DFT results

GeSi5C2 (space group Amm2)
functional: GFN1-xTB (tight binding)
remark: without LO-TO splitting
maximum zone-center phonon frequency (no LO-TO splitting): 524 1/cm

Cu2MgSiSe3S (space group No. 8)
functional: r2SCAN + SOC
undoped conductivity σ divided by scattering time τ at 900 K: 0.00096 ×10¹⁸ per Ω m s

ordered Ga0.2Al0.8N (space group No. 82)
functional: r2SCAN
remark: doubtful
me*: 0.38 mₑ

CaTiSb(PO4)3 (space group No. 161)
functional: r2SCAN
B/G: 2.59
longitudinal elastic wave velocity (vl): 6.17 km s⁻¹
transverse sound velocity: 3.11 km s⁻¹
mean acoustic wave velocity: 3.49 km s⁻¹
TD: 435 K
minimal lattice thermal conductivity (k_min): 1.2 W/m·K

IrCoSi2 (space group No. 4)
functional: HSE12
calculated band gap Eg: 0.00 eV

Ta6RhPd (space group No. 200)
functional: r2SCAN
total DOS at the Fermi energy calculated with SOC: 0.66 per eV per atom

bulk 2H-molybdenum(IV) sulfide, H diffusing interstitially, q=-1
functional: HSE06
migration barrier within the (0 0 1) plane: 0.47 eV

cesium hexafluorostannate (Cs2SnF6) (space group No. 225)
functional: RS-DDH
calculated minimum direct energy gap: 11.22 eV

Cd4S2SeTe (space group No. 156), ε_[0001] = -2%, uniaxial
functional: PBE0
calculated minimum direct energy gap: 1.455 eV

YRh3Ga2 (space group No. 191)
functional: r2SCAN
mean Bader atomic volume of yttrium: 16.0 Å³
mean Bader atomic volume of rhodium: 19.7 Å³
mean Bader atomic volume of gallium: 12.9 Å³

Ba2Ag2HfSe5 (space group C2/m)
functional: r2SCAN+rVV10
rms vibrational amplitude of Ag in the a direction at 298 K: 0.164 Å
rms displacement of Ag along the b axis at 298 K: 0.159 Å
rms thermal displacement of Ag atoms parallel to c at 298 K: 0.150 Å
rms vibrational amplitude of Ba in the a direction at 298 K: 0.128 Å
rms displacement of Ba along the b axis at 298 K: 0.093 Å
rms thermal displacement of Ba atoms parallel to c at 298 K: 0.108 Å

RbCaF3(100) (Pm-3m)/MoTe2(0001) (P6_3/mmc)
functional: r2SCAN+rVV10 with HSE06 band edges
valence band offset (RbCaF3 relative to MoTe2): -3.22 eV
conduction band offset (RbCaF3 relative to MoTe2): 4.29 eV